DFT results

r2SCAN+SOC gives CuAlHfS4 (Imma) (remark: The undoped crystal's own electrons and holes change the coefficient by 10 μV/K or more up to 10¹⁹ per cm³ at 600 K and up to 10²⁰ at 900 K, and the second set's often at heavier doping and lower temperature too. Those values, of which some even have their sign reversed, hang on the gap, and on giving electrons and holes the same relaxation time. r2SCAN usually makes a gap too narrow. HSE06 gives these bands a gap of 1.08 eV) a relaxation-time-normalized electrical conductivity of the undoped crystal parallel to the c axis at room temperature of 0.00073 ×10¹⁸ per Ω m s, a relaxation-time-normalized electrical conductivity of the undoped crystal parallel to the c axis at 600 K of 0.086 ×10¹⁸ per Ω m s and a relaxation-time-normalized electrical conductivity of the undoped crystal parallel to the c axis at 900 K of 0.51 ×10¹⁸ per Ω m s.
r2SCAN meta-GGA gives Cu₂C₂N₂TeSe (No. 156) a calculated VBM–CBM gap of 1.47 eV.